DFT results

| formula | space group | method | volume [Å^3/atom] |
|---|---|---|---|
| AgH₃F₄ | C2/m | r2SCAN+D4 | 12 |